DFT results

## Ge1 Si1 (space group P-4m2, #115)
DFT (PBEsol) results
cell volume (8 atoms): 171.6 Å³

## As2 O6 Pb1 (space group P-31m, #162)
r2SCAN meta-GGA results
cell volume (9 atoms): 114.8 Å³
volume per atom: 12.76 Å³

## In4 S1 Se2 Te1 (space group Cm, #8)
revPBE results
cell volume: 501.4 Å³
number of atoms in the cell: 16

## Bi1 Ca1 Mg1 (space group P4/nmm, #129)
r2SCAN+rVV10 results
cell volume (Z = 2): 170.4 Å³

## RbTaOBr4 (space group C2)
r2SCAN+D3(BJ) results
cell volume: 393.5 Å³
number of formula units Z: 2

## Hg1 S4 Sc2 (space group Fd-3m, #227)
r2SCAN meta-GGA results
cell volume (Z = 8): 1257 Å³
volume per atom: 22.45 Å³

## pyrochlore yttrium dititanate
HSEsol results
cell volume (88 atoms): 997.9 Å³

## half-Heusler TiRhSb
r2SCAN meta-GGA results
cell volume (Z = 4): 227.5 Å³
volume per atom: 18.96 Å³

## Hg1 Mg3 S1 Te3 (space group Amm2, #38)
HSE06 hybrid DFT results
cell volume: 501.2 Å³
number of formula units Z: 2
volume per atom: 31.32 Å³

## Br1 Cl1 H4 Mg1 O2 (space group Cm, #8)
SOGGA11-X results
cell volume (Z = 2): 268.4 Å³

## Al1 Au1 Nb1 (space group P6_3/mmc, #194)
SCAN results
cell volume (6 atoms): 98.46 Å³

## Nb1 Pd1 Si1 (space group I4mm, #107)
r2SCAN meta-GGA results
cell volume: 89.68 Å³
number of formula units Z: 2
volume per atom: 14.95 Å³

## Li1 Na1 P1 Rb1 (space group R3m, #160)
HSE06 hybrid DFT results
cell volume (hexagonal axes): 341.7 Å³
number of atoms in the cell: 12

## Cu2 K1 P1 (space group R-3m, #166)
r2SCAN meta-GGA results
cell volume (hexagonal axes, 24 atoms): 591.4 Å³

## N8 P4 Pb1 Sn1 (space group Pc, #7)
r2SCAN+rVV10 results
cell volume: 361.8 Å³
number of atoms in the cell: 28
volume per atom: 12.92 Å³

## O4 Y2 (space group C2/m, #12)
HSE06 hybrid DFT results
cell volume: 160.1 Å³
number of atoms in the cell: 12